Computed values

| Formula | Symmetry | Theory | Result |
|---|---|---|---|
| tetragonal MoRh2Ti6W3 | I4mm | PET-OMat-S (machine-learned potential) | conventional cell volume 375.0 Å³; number of formula units Z 2; volume per atom 15.63 Å³ |
| Hf6CNO | P312 | r2SCAN meta-GGA | unit cell volume 139.9 Å³; number of atoms in the cell 9 |
| rhombohedral Co3Li2NbO8 | R-3m | PET-MAD-S 1.6+D3(BJ) (machine-learned potential) | volume of the unit cell (hexagonal axes, Z = 3) 397.5 Å³ |
| AuCd-type MoPt | - | DFT (PBE) | unit cell volume 61.53 Å³; number of atoms in the cell 4 |
| Cd4SeTe3 | Cm | DFT (PBE) | volume of the conventional unit cell 555.7 Å³; number of formula units Z 2 |
| hexagonal AgRbSe | P-6m2 | r²SCAN+rVV10 | unit cell volume (3 atoms) 87.03 Å³ |
| orthorhombic AuIn4 | Ccce | MACE-MPA-0 (machine-learned potential) | unit-cell volume 513.4 Å³; number of atoms in the cell 20 |
| diamond cubic Si | Fd-3m | LAK | unit-cell volume 163.0 Å³; number of atoms in the cell 8; volume per atom 20.37 Å³ |
| monoclinic NbS4Y | P2/c | PET-MAD-S 1.6 (machine-learned potential) | unit cell volume (12 atoms) 262.1 Å³ |
| NdNi4In | F-43m | DFT (PBEsol) | unit-cell volume 341.8 Å³; number of formula units Z 4 |
| tetragonal KN6Rb | I422 | DFT-LDA | unit cell volume 251.4 Å³; number of formula units Z 2 |
| Y4GaAu3 | Cm | HSE06 hybrid DFT | conventional cell volume (Z = 2) 382.3 Å³; volume per atom 23.89 Å³ |
| hexagonal HfO7V2 | P63/mmc | r2SCAN meta-GGA | volume of the conventional unit cell (20 atoms) 391.8 Å³ |
| monoclinic CoNiPt2Zr4 | Pm | MACE-MPA-0 (machine-learned potential) | unit cell volume (8 atoms) 145.0 Å³ |
| Sr2Ti2Ir4Ga | C2/m | optB88-vdW | cell volume V (18 atoms) 386.1 Å³; volume per atom 21.45 Å³ |
| GaAl3N3P | Amm2 | r²SCAN+D3(BJ) | conventional cell volume (Z = 2) 204.0 Å³ |